DFT results

Compound	Space group	Functional	Unit-cell volume (Z = 1) [Å³]	Volume per atom [Å³]
NaGdCu6O8	Pm-3	r2SCAN+U	171.5	10.72